DFT results

* PdSe2 in Pa-3, Pb substituting for Pd, 1 in 8: HSE (remark: doubtful: it includes the strain energy of another functional's geometry) energy of substitution 0.62 eV
* PtS in #84, B-for-Pt substitution (site 1 of 3), 1 of 16 replaced: LDA (remark: doubtful: it includes the strain energy of another functional's geometry) energy of substitution 2.65 eV